Calculated properties

formula & symmetry & functional & result \\
\hline
monoclinic disodium hydrogen phosphate (Na$_2$HPO$_4$) & P2$_1$/c & DFT (r2SCAN) & m$_h$* (∥ b) 11 m₀; hole effective mass m$_h$* at 2° from the (100) normal 14 m₀; m$_h$* (2° from c) 37 m₀ \\
orthorhombic magnesium hydroxyfluoride (Mg(OH)F) & P2$_1$2$_1$2$_1$ & DFT (r2SCAN) & effective hole mass along the crystallographic c axis 2.8 m₀; m$_h$* (∥ b) 7.2 m₀; hole mass along the a-axis 9.7 m₀ \\
trigonal Fr$_3$H$_2$I & P$\bar{3}$m1 & r2SCAN+rVV10 & valence-band hole effective mass within the ab plane 1.1 m₀; effective hole mass along the crystallographic c axis 2.7 m₀ \\
YInSe3 & P3m1 & r2SCAN+rVV10 & valence-band hole effective mass within the ab plane 0.75 m₀; effective hole mass along the crystallographic c axis 4.2 m₀ \\
tetragonal AuFrSe$_2$ & P4/mbm & r2SCAN+rVV10 & valence-band hole effective mass within the ab plane 0.90 m₀; effective hole mass along the crystallographic c axis 1.1 m₀ \\
orthorhombic MgNaKH$_4$ & Cmcm & DFT (r2SCAN) & hole mass along the a-axis 1.3 m₀; effective hole mass along the crystallographic c axis 1.4 m₀; m$_h$* (∥ b) 1.8 m₀ \\
H1 K1 Rb2 Te1 & P4/mmm, No. 123 & r2SCAN+rVV10 & valence-band hole effective mass within the ab plane 2.8 m₀; effective hole mass along the crystallographic c axis 0.46 m₀ \\
monoclinic HfZn$_2$Cl$_8$ & C2/m & r2SCAN+rVV10 & m$_h$* (∥ b) 0.86 m₀; m$_h$* (8° from c) 4.0 m₀; hole effective mass m$_h$* at 8° from the (100) normal 20 m₀ \\
tetragonal Sn$_2$PdRuTa$_2$ & I$\bar{4}$2d & DFT (r2SCAN) & valence-band hole effective mass within the ab plane 1.1 m₀; effective hole mass along the crystallographic c axis 3.3 m₀ \\
monoclinic KRbPoSe$_4$ & Cm & r2SCAN+rVV10 & m$_h$* (∥ b) 0.31 m₀; hole mass 7° off the ab-plane normal 0.67 m₀; m$_h$* (7° from a) 1.5 m₀ \\
monoclinic YTb$_2$Na$_3$Te$_6$ & C2/m & r2SCAN+rVV10 & m$_h$* (∥ b) 0.38 m₀; hole mass along the a-axis 0.38 m₀; hole effective mass m$_h$* normal to the (001) plane 2.3 m₀ \\
triclinic C$_5$H$_6$Cl$_2$HgI$_2$N$_2$ & P$\bar{1}$ & r2SCAN+rVV10 & m$_h$* (16° from a) 2.0 m₀; effective mass of holes at 18° to the ac-plane normal 5.1 m₀; m$_h$* (11° from c) 11 m₀ \\
tetragonal Ta$_2$CuLaO$_7$Cl & P4/mmm & DFT (r2SCAN) & valence-band hole effective mass within the ab plane 0.82 m₀ \\
Tl2UBr4F2 & C2/m & r2SCAN+U & m$_h$* (∥ b) 4.1 m₀; effective mass of holes at an angle of 31° to [101] 12 m₀; effective mass of holes at an angle of 8° to [10$\bar{1}$] 20 m₀ \\
Ag2HfTe3 & C2/m & r2SCAN+rVV10 & m$_h$* (∥ b) 0.30 m₀; m$_h$* (7° from c) 0.62 m₀; hole effective mass m$_h$* at 7° from the (100) normal 1.5 m₀ \\
BaAu2SnSe3S & P1 & r2SCAN+rVV10 & effective mass of holes at an angle of 3° to [110] 0.31 m₀; effective mass of holes at an angle of 5° to [011] 0.54 m₀; effective mass of holes at an angle of 5° to [101] 1.8 m₀ \\
trigonal CoZn$_2$K$_3$F$_9$ & P$\bar{3}$m1 & r2SCAN+U & valence-band hole effective mass within the ab plane 42 m₀ \\
monoclinic SnLi$_2$Rb$_2$O$_4$ & C2/m & DFT (r2SCAN) & m$_h$* (8° from a) 1.4 m₀; m$_h$* (∥ b) 4.0 m₀; hole mass 8° off the ab-plane normal 4.4 m₀ \\
rhombohedral Cs$_2$PbTe$_2$O$_6$ & R$\bar{3}$m & DFT (r2SCAN) & valence-band hole effective mass within the ab plane 1.9 m₀; effective hole mass along the crystallographic c axis 31 m₀ \\
tetragonal CuRb$_2$Cl$_7$ & I4/mmm & r2SCAN+rVV10 & valence-band hole effective mass within the ab plane 1.3 m₀; effective hole mass along the crystallographic c axis 4.7 m₀ \\
Pb3Po2Br2 & C2/m & r2SCAN+rVV10 & m$_h$* (∥ b) 0.11 m₀; m$_h$* (10° from a) 0.21 m₀; hole mass 10° off the ab-plane normal 3.2 m₀ \\
orthorhombic Co$_9$Cu$_3$O$_{16}$ & C222 & r2SCAN+U & m$_h$* (∥ b) 4.7 m₀; effective hole mass along the crystallographic c axis 6.2 m₀; hole mass along the a-axis 13 m₀ \\
K2BeSiSe4 & Fddd & r2SCAN+rVV10 & m$_h$* (∥ b) 0.81 m₀; hole mass along the a-axis 0.81 m₀; effective hole mass along the crystallographic c axis 5.9 m₀ \\
tetragonal AgLiO & I4/mmm & DFT (r2SCAN) & valence-band hole effective mass within the ab plane 1.9 m₀; effective hole mass along the crystallographic c axis 4.1 m₀ \\
Co1 F6 Rb1 Sb1 & P3, No. 143 & r2SCAN+U & valence-band hole effective mass within the ab plane 3.1 m₀ \\
SrLa2Te4 & Cmcm & r2SCAN+rVV10 & effective hole mass along the crystallographic c axis 0.38 m₀; m$_h$* (∥ b) 1.9 m₀; hole mass along the a-axis 3.5 m₀ \\
trigonal Ce$_2$H$_2$I$_3$Cl & P3m1 & r2SCAN+rVV10 & valence-band hole effective mass within the ab plane 47 m₀ \\
tetragonal CuSr$_2$F$_6$ & I4/mmm & DFT (r2SCAN) & valence-band hole effective mass within the ab plane 1.1 m₀ \\
Cs2HfIBr5 & I4mm & r2SCAN+rVV10 & valence-band hole effective mass within the ab plane 1.7 m₀; effective hole mass along the crystallographic c axis 0.77 m₀ \\
tetragonal CdCsAs & P4/nmm & r2SCAN+rVV10 & valence-band hole effective mass within the ab plane 0.34 m₀; effective hole mass along the crystallographic c axis 3.6 m₀ \\
trigonal MnZn$_2$Rb$_3$F$_9$ & P$\bar{3}$m1 & r2SCAN+U & valence-band hole effective mass within the ab plane 2.2 m₀; effective hole mass along the crystallographic c axis 3.7 m₀ \\
monoclinic Mo$_2$NdSbO$_9$ & C2/c & DFT (r2SCAN) & effective mass of holes at an angle of 11° to [10$\bar{1}$] 5.8 m₀; effective mass of holes at an angle of 2° to [101] 19 m₀; m$_h$* (∥ b) 41 m₀ \\